Computed values

When CeLaK₂O₄ (P2/m) is calculated with r2SCAN+U, the E_above_hull is 0.0 meV per atom and the ρ_calc is 4.78 g/cm^3.
When CeLi₂P₂ (P-3m1) is calculated with r2SCAN + spin-orbit coupling, the SOC-induced valence-band spin splitting is 0.00 meV, the valence-band spin-splitting constant is 0.00 eV Å, the spin splitting of the conduction band is 0.00 meV and the spin-splitting parameter α of the conduction band is 0.00 eV Å.
We ran TASK on Hg₃Tl₂S₄ (C2/c) (cell and ions relaxed in r2SCAN+rVV10) and found that its calculated minimum vertical gap between the valence and conduction bands is 2.58 eV.
We ran r2SCAN on ZnBeGe₂As₄ (I-4) and found that its basal-plane hole effective mass is 0.33 m₀ and its hole effective mass along c is 0.35 m₀.
When Ga₄Cu₃MnY₂ (P-4m2) is calculated with r2SCAN, the density of electronic states at εF is 0.43 per eV per atom.
When InMnPbCl₅ (C2/c) is calculated with HSE06, the calculated E_gap is 4.08 eV.
When CdZnTe₂(001) [P-4m2] [zincblende (100)] covered by Ag₃Sn(001) [Pmmn] is calculated with r2SCAN+rVV10 (remark: this method failed a lab check: work of separation), the work of separation per unit area is 0.60 J m-2.
We ran LDA on NiAs-type NiS (ε_biax = -2.25% in the (0001) plane) (remark: doubtful) and found that its average vF is 3.517 10⁵ m/s.
We ran r2SCAN+rVV10 on Cs₃PCl₆ (P2₁/c) and found that its Vzz(P) is 0.175 ×10²¹ V/m² and its quadrupole asymmetry parameter for phosphorus is 0.92.
When TaCo₂Sr₃O₉ (C2) is calculated with r2SCAN+U, the elastic constant C46 is -15.1 GPa.
When Mg₃BeTe₃S (Cm) is calculated with vdW-DF3-opt2, the calculated min. direct gap is 2.087 eV.
When ZnHg₂O₃ (Cmc2₁) is calculated with HSE06 + spin-orbit coupling, the ni at 300 K is 1.5e+18 cm^-3, the ni at 600 K is 8.1e+18 cm^-3 and the ni at 900 K is 1.9e+19 cm^-3.